SrCu₂S₂ (I4₁/amd)
functional: AMSET (on r2SCAN's bands)
mobility of electrons in the cell: 27.7 cm²/(V s)
mobility of holes in the cell: 7.2 cm²/(V s)